According to r2SCAN, MgIr2Ga in No. 225 has a CIE L* of 73, a CIE a* of -2, a b* coordinate in CIELAB colour space of -1 and a CIE 1976 a,b chroma of 2.

According to PET-MAD-S 1.6 (machine-learned potential), SrTe in No. 194 (at 1.5 GPa) has a frequency of the lowest Γ-point optical mode (negative values denote imaginary frequencies) of 86.20 cm-1.

At the r2SCAN level, AuAlSi2 in No. 156 shows a cell volume per atom of 19.4 Å^3/atom.

At the LDA level, a neutral Cu interstitial in Ga6NP5 in C222 (24-atom cell, from the pure elements) (remark: doubtful: it includes the strain energy of another functional's geometry) shows an E_form of 1.58 eV.